DFT-r2SCAN gives BaYAgO₃ (C2/m, monoclinic) a cell volume V of 383.0 Å³, a number of formula units Z of 4 and a volume per atom of 15.96 Å³.

r2SCAN+D3(BJ)+SOC predicts that Y₃Cd₂Ag (P4/mmm, tetragonal) has a conventional cell volume of 148.9 Å³ and a number of formula units Z of 1.

r2SCAN+D3(BJ) predicts that Ga₂GeSe (I4̄2d, tetragonal) has a conventional cell volume of 374.5 Å³ and a number of atoms in the cell of 16.

PET-OMat-S (machine-learned potential) gives MgLa₂FeO₆ (C2/m, monoclinic) a unit cell volume of 246.5 Å³, a number of formula units Z of 2 and a volume per atom of 12.32 Å³.

DFT-r2SCAN gives Nb5Mn4Fe (P4/mmm) a volume of the unit cell of 142.7 Å³ and a number of atoms in the cell of 10.

N12 gives NbRuNiCu (P1̄, triclinic) a unit cell volume (4 atoms) of 52.53 Å³ and a volume per atom of 13.13 Å³.

r2SCAN+rVV10 gives Ag₂ZnSnS₃ (Cc, monoclinic) a unit cell volume (28 atoms) of 592.2 Å³ and a volume per atom of 21.15 Å³.

DFT-PBE gives cuprite red copper oxide a unit cell volume (6 atoms) of 80.18 Å³.

DFT-PBEsol predicts that In₂S₂Te (I4₁md, tetragonal) has a cell volume (20 atoms) of 622.0 Å³.

DFT-r2SCAN gives MnAl₂Si (P4/nmm, tetragonal) a unit cell volume of 104.2 Å³, a number of atoms in the cell of 8 and a volume per atom of 13.02 Å³.

DFT-r2SCAN gives TaNbTiN3 (Amm2) a cell volume V of 126.0 Å³, a number of formula units Z of 2 and a volume per atom of 10.50 Å³.

DFT-PBEsol gives BaIrSi (Cmce, orthorhombic) a volume of the unit cell of 614.4 Å³ and a number of atoms in the cell of 24.

DFT-r2SCAN gives Ca₆InAl₂ (Immm, orthorhombic) a unit cell volume (Z = 4) of 1163 Å³.

rev-vdW-DF2 gives GeSe2 (R-3m) a cell volume V (hexagonal axes, 9 atoms) of 211.3 Å³.

r2SCAN+D3(BJ) predicts that aluminium monoselenide (C2/m, monoclinic) has a unit cell volume (Z = 4) of 210.0 Å³.

DFT (LDA) predicts that ordered Mg₀.₂₅Cd₀.₂₅Zn₀.₅S (Amm2, orthorhombic) has a cell volume V (16 atoms) of 336.5 Å³ and a volume per atom of 21.03 Å³.